Computed values

orthorhombic Th3O4NF [Imm2] | HSE06 | total magnetic moment: 0.00 μB per formula unit
tetragonal Fe4Ni2ZnGa [P-4m2] | MS-B86bl (remark: another spin order may be lower) | total magnetic moment: 9.87 μB per formula unit